Calculated properties

YAu2 (I4/mmm) was studied in r2SCAN+rVV10, where its total magnetic moment equals 0.00 μB per formula unit.
K2Ir8BeAl5Ge2 (I4/mmm, tetragonal) was studied in r2SCAN, where its total magnetic moment equals 0.00 μB per formula unit.
Hf4Mn2Fe3Co3 (P-1, triclinic) was studied in PBEsol (remark: doubtful; another spin order may be lower), where its total magnetic moment equals 7.29 μB per formula unit.
CsCuZn2Se3 (P6_3/mmc, hexagonal) was studied in HSE06, where its total magnetic moment equals 0.00 μB per formula unit.
Sc6MnNi (Imm2, orthorhombic) was studied in r2SCAN, where its total magnetic moment equals 0.00 μB per formula unit.
Li3BO3 (P6_3/m, hexagonal) was studied in r2SCAN+rVV10, where its total magnetic moment equals 0.00 μB per formula unit.
Within r2SCAN, Sr2AlAsO6 (Fm-3m, cubic) is found to have a total magnetic moment of 0.00 μB per formula unit.
Within PBE, ZrCuSnSb (P4/nmm, tetragonal) is found to have a total magnetic moment of 0.00 μB per formula unit.